Calculated properties

1. Lu6WO12 in P21/c: r²SCAN magnetic moment 0.00 μB/formula unit
2. CsOH·4H2O in P1: r2SCAN+rVV10 magnetic moment 0.00 μB per formula unit
3. Pr2Br3Cl3 in P-6: r2SCAN+rVV10 (remark: 4f moments left out) total spin moment 0.00 μB/formula unit
4. ScZn2 in Imma: r²SCAN net magnetisation per formula unit 0.00 μB
5. hexagonal CrIr₃ in P6₃/mmc: LDA magnetic moment per formula unit 0.07 μB
6. orthorhombic Cs₂CuNbTe₄ in Fddd: r2SCAN+rVV10 net magnetisation per formula unit 0.00 μB
7. cubic Mn₃Si in Pm3̄n: AM05 (remark: other calculations of this phase find no net moment) magnetic moment 1.61 μB/formula unit
8. tetragonal Nb₃Ni₂ in I4/mmm: r2SCAN+rVV10 total magnetic moment per formula unit 0.00 μB
9. triclinic TiSn₄O₁₀ in P1̄: r²SCAN total magnetic moment 0.00 μB per formula unit
10. orthorhombic Ti₄Cr₂AlSn₄ in Immm: PBE (remark: another spin order may be lower) magnetic moment 2.69 μB per formula unit
11. monoclinic Mn₃FeP₄ in Cc: r²SCAN total magnetic moment 5.41 μB/formula unit
12. orthorhombic La₂BiTh₂O₃NTe in Pmm2: HSE06 net moment per formula unit 0.00 μB
13. anti-Th3P4-type La₄Sb₃: r2SCAN+rVV10 magnetic moment 0.00 μB/formula unit
14. hexagonal CdBr in P6₃/mmc: HSE06+D3 net magnetic moment 0.00 μB per formula unit
15. orthorhombic NiMn₅O₄(BO₃)₂ in Pmc2₁: r2SCAN+U net moment 0.00 μB/formula unit
16. tetragonal Nd₃Ge₂Si₄N₁₁ in P4bm: r²SCAN (remark: 4f moments left out) net moment 0.00 μB/formula unit